Simulation summary

tetragonal Sc4Ir5Ga (#123)
functional: DFT-r2SCAN
hull distance: 28 meV per atom
E_coh: 6.45 eV atom⁻¹
N(EF): 0.20 per eV per atom
bare Sommerfeld coefficient: 4.7 mJ/(mol K²)
crystal density: 12.57 g/cc
formation energy E_f calculated with spin–orbit coupling (SOC): -0.974 eV atom⁻¹

orthorhombic Sr3Ca2Cu (#71)
functional: DFT-r2SCAN
hull distance: 87 meV per atom
E_coh: 2.20 eV atom⁻¹
N(EF): 0.83 per eV per atom
bare Sommerfeld coefficient: 11.76 mJ/(mol K²)
crystal density: 2.54 g/cc

tetragonal Fe3Ni12Rh (#123)
functional: DFT-r2SCAN
hull distance: 15 meV per atom
E_coh: 4.79 eV atom⁻¹
N(EF): 0.81 per eV per atom
bare Sommerfeld coefficient: 30.4 mJ/(mol K²)
crystal density: 9.17 g/cc

SrCa2Au3 (Cmmm)
functional: DFT-r2SCAN
hull distance: 56 meV per atom
E_coh: 3.49 eV atom⁻¹
N(EF): 0.67 per eV per atom
bare Sommerfeld coefficient: 9.42 mJ/(mol K²)
crystal density: 8.47 g/cc
formation energy E_f calculated with spin–orbit coupling (SOC): -0.789 eV atom⁻¹

hexagonal YCo3Zn2 (#191)
functional: DFT-r2SCAN
hull distance: 56 meV per atom
E_coh: 3.71 eV atom⁻¹
N(EF): 0.34 per eV per atom
bare Sommerfeld coefficient: 4.86 mJ/(mol K²)
crystal density: 7.46 g/cc

tetragonal FePd4ZnGa2 (#123)
functional: DFT-r2SCAN
hull distance: 71 meV per atom
E_coh: 4.01 eV atom⁻¹
N(EF): 0.41 per eV per atom
bare Sommerfeld coefficient: 7.76 mJ/(mol K²)
crystal density: 10.06 g/cc

tetragonal LaRhAl4Ge2 (#123)
functional: DFT-r2SCAN
hull distance: 0.0 meV per atom
E_coh: 4.63 eV atom⁻¹
N(EF): 0.28 per eV per atom
bare Sommerfeld coefficient: 5.20 mJ/(mol K²)
crystal density: 5.49 g/cc

monoclinic Mn2AgAu8 (#12)
functional: DFT-r2SCAN
hull distance: 20 meV per atom
E_coh: 3.51 eV atom⁻¹
N(EF): 0.32 per eV per atom
bare Sommerfeld coefficient: 8.2 mJ/(mol K²)
crystal density: 15.8 g/cc
formation energy E_f calculated with spin–orbit coupling (SOC): -0.176 eV atom⁻¹

tetragonal LaIn2Sb (#123)
functional: r²SCAN+rVV10
hull distance: 70 meV per atom
E_coh: 3.77 eV atom⁻¹
N(EF): 0.51 per eV per atom
bare Sommerfeld coefficient: 4.80 mJ/(mol K²)
crystal density: 7.48 g/cc
formation energy E_f calculated with spin–orbit coupling (SOC): -0.693 eV atom⁻¹

trigonal Li3PrSb2 (#164)
functional: DFT-r2SCAN
remark: 4f levels left out
hull distance: 0.0 meV per atom
N(EF): 0.016 per eV per atom
bare Sommerfeld coefficient: 0.24 mJ/(mol K²)
crystal density: 4.95 g/cc
formation energy E_f calculated with spin–orbit coupling (SOC): -0.997 eV atom⁻¹

CaScCu2Si2 (P-3m1)
functional: DFT-r2SCAN
hull distance: 0.0 meV per atom
E_coh: 4.45 eV atom⁻¹
N(EF): 0.46 per eV per atom
bare Sommerfeld coefficient: 6.48 mJ/(mol K²)
crystal density: 4.22 g/cc

tetragonal TbCoC (#131)
functional: DFT-r2SCAN
hull distance: 0.0 meV per atom
N(EF): 0.23 per eV per atom
bare Sommerfeld coefficient: 1.62 mJ/(mol K²)
crystal density: 8.28 g/cc
net magnetic moment excluding 4f moments: 0.00 μB per formula unit

tetragonal Ir2CuGa2 (#127)
functional: DFT-r2SCAN
hull distance: 109 meV per atom
E_coh: 5.02 eV atom⁻¹
N(EF): 0.29 per eV per atom
bare Sommerfeld coefficient: 3.45 mJ/(mol K²)
crystal density: 13.42 g/cc
formation energy E_f calculated with spin–orbit coupling (SOC): -0.233 eV atom⁻¹

rhombohedral BiAuTe2 (#166)
functional: r²SCAN+rVV10
hull distance: 98 meV per atom
E_coh: 2.93 eV atom⁻¹
N(EF): 0.36 per eV per atom
bare Sommerfeld coefficient: 3.40 mJ/(mol K²)
crystal density: 9.77 g/cc
formation energy E_f calculated with spin–orbit coupling (SOC): -0.051 eV atom⁻¹

trigonal Cs3NaZn2F9 (#164)
functional: DFT-r2SCAN
hull distance: 13 meV per atom
E_coh: 3.61 eV atom⁻¹
N(EF): 0.25 per eV per atom
bare Sommerfeld coefficient: 9.0 mJ/(mol K²)
crystal density: 5.05 g/cc

Hf2ZrInN (P4/mmm)
functional: DFT-r2SCAN
hull distance: 112 meV per atom
E_coh: 6.00 eV atom⁻¹
N(EF): 0.42 per eV per atom
bare Sommerfeld coefficient: 4.95 mJ/(mol K²)
crystal density: 10.67 g/cc
formation energy E_f calculated with spin–orbit coupling (SOC): -0.885 eV atom⁻¹